First-principles data

Cu2MnSnSSe3 (Cm) by GGA-PBEsol => cell volume 351.5 Å³, number of atoms in the cell 16
Rb2LiAs (Cmcm) by r2SCAN+rVV10 => cell volume (Z = 4) 529.4 Å³, volume per atom 33.09 Å³
Rb2LiGeBr5 (Cmc21) by r2SCAN+rVV10 => cell volume (Z = 4) 1134 Å³, volume per atom 31.49 Å³
VTe2 (P-3m1) by HSE06+D3(BJ) => cell volume (Z = 1) 71.52 Å³
SnTe5 (C2) by r2SCAN+rVV10 => cell volume (12 atoms) 385.0 Å³
MgCd3Te4 (P-43m) by HSE => cell volume 279.4 Å³, number of atoms in the cell 8, volume per atom 34.93 Å³
Y2HfO5 (Pnma) by r²SCAN => cell volume 438.4 Å³, number of atoms in the cell 32, volume per atom 13.70 Å³
SnMoO5 (Cc) by r2SCAN+rVV10 => cell volume 330.1 Å³, number of atoms in the cell 28
B2PS (P-3m1) by r2SCAN+rVV10 => cell volume 203.5 Å³, number of formula units Z 4
InGa2Al2P5 (R3m) by GGA-PBE => cell volume (hexagonal axes) 662.0 Å³, number of formula units Z 3
BaFeV3O10 (P-1) by PBE+U => cell volume 426.9 Å³, number of formula units Z 2
KC2N2Br (C2/m) by PET-MAD-S 1.6 (machine-learned potential) => cell volume (Z = 2) 294.9 Å³